DFT results

According to r2SCAN+rVV10, the (110) Zn26SnTe27 surface (F-43m) has an E_surf of 0.38 J/m2.
According to r2SCAN+rVV10, the (41-50) In13P11S3 surface (P3) (remark: may be polar) has an E_surf of 0.79 J/m2.
According to r2SCAN, the (10-12) surface of ThPtSi (P-6m2) has an E_surf of 1.54 J/m2.
At the r2SCAN level, the (100) gamma-Y2Si2O7 surface (remark: perhaps lowered by a distortion) shows an E_surf of 1.23 J/m2.
According to r2SCAN, the (110) RuOsSi4 surface (Cmce) has an E_surf of 1.63 J/m2.
At the vdW-DF3-opt1 level, the (10-10) surface of Cs3AuO (P63/mmc) (6.7 Å film) (remark: doubtful: it includes the strain energy of another functional's geometry) shows an E_surf of 0.15 J/m2.
At the r2SCAN level, the (010) brannerite-type MgV2O6 surface (C2/m) (outermost layer MgV2O6, subsurface MgV2O6) shows an E_surf of 0.91 J/m2.
According to r2SCAN, the (010) olivine-type MgAl2S4 surface (outermost layer a half-occupied layer of AlS2, subsurface MgAlS2) has an E_surf of 0.72 J/m2.
At the r2SCAN+rVV10 level, the (010) AgSi2P3 surface (Cmc21) shows an E_surf of 0.82 J/m2.
At the r2SCAN+rVV10 level, the (100) SrP2O6 surface (P21) shows an E_surf of 0.56 J/m2.
At the rigid-ion Morse (force field) level, the (001) Ti2GeO6 surface (P42/mnm) (17.6-Å-thick slab) shows an E_surf of 2.37 J/m2.
At the r2SCAN+SOC level, the (110) BaPdZn2 surface (Cmcm) (11.8-Å-thick slab) (remark: doubtful: it includes the strain energy of another functional's geometry) shows an E_surf of 0.82 J/m2.